First-principles data

With PBE, we obtain for rock salt zirconium monoboride a density of electronic states g(E) within roughly 0.2 eV on either side of the Fermi level of 0.591 states/eV per atom and a Fermi-surface average of v<sub>F</sub> of 6.387 10⁵ m/s.